Simulation summary

crystal & space group & method & result \\
\hline
Ca2PN3 & Cmce & r²SCAN & unit cell volume (48 atoms) 601.4 Å³ \\
MnAu2 & I4/mmm & rSCAN & volume of the conventional unit cell (6 atoms) 100.4 Å³ \\